Ta5N6 (P63/mcm) by PET-OMAD-S (machine-learned potential) -> unit cell volume (22 atoms) 239.1 Å³, volume per atom 10.87 Å³
SbI2F (Imm2) by rev-vdW-DF2 -> unit cell volume 276.4 Å³, number of formula units Z 2
Cu2BrCl (R-3m) by DFT (r2SCAN) -> unit cell volume (hexagonal axes) 213.5 Å³, number of formula units Z 3
Ni7Cu (P4/mmm) by DFT (r2SCAN) -> unit cell volume (Z = 1) 84.88 Å³, volume per atom 10.61 Å³
LaF3 (P63/mmc) by DFT (r2SCAN) -> unit cell volume 109.4 Å³, number of formula units Z 2
Mn6Fe17O32 (C2/m) by r²SCAN+U -> unit cell volume (110 atoms) 1224 Å³
La4Pd3Rh (P-1) by DFT (r2SCAN) -> unit cell volume 402.1 Å³, number of atoms in the cell 16, volume per atom 25.13 Å³
Hf2ZrB2C2 (R3m) by DFT (r2SCAN) -> unit cell volume (hexagonal axes) 243.0 Å³, number of formula units Z 3
ordered GaSb0.25As0.75 (P-43m) by DFT (PBEsol) -> unit cell volume (8 atoms) 195.0 Å³
chalcopyrite zinc germanium arsenide (I-42d) by r²SCAN+rVV10 -> unit cell volume (Z = 4) 356.2 Å³, volume per atom 22.26 Å³
Sr2ZrMnO6 (P4/mmm) by DFT (PBEsol) -> unit cell volume (Z = 1) 126.0 Å³
half-Heusler LaPtBi (F-43m) by r²SCAN+rVV10 -> unit cell volume (12 atoms) 328.9 Å³, volume per atom 27.41 Å³